Simulation summary

[HSE06] ordered Ba0.5Sr0.5S3 [Pc, #7], 2/2 SL: mean nearest-neighbour (NN) distance of barium for a coordination number of 9 = 3.301 Å